triclinic BeCO<sub>3</sub>·H<sub>2</sub>O in P1 (wavelength: 1064) was studied in at 1064 nm, r2SCAN carried to HSE06's gap by Miller's rule, where its largest phase-matched effective d at 1064 nm equals 1.50 pm/V, its phase-matched d²/n³ at 1064 nm equals 0.59 pm²/V², its powder's d at 1064 nm equals 1.04 pm/V and its largest d for like polarisations at 1064 nm equals 1.79 pm/V.